Simulation summary

crystal	space group	functional	calculated band gap [eV]
LiCuIn2TeSe3	Cm	PBEsol+U	0.40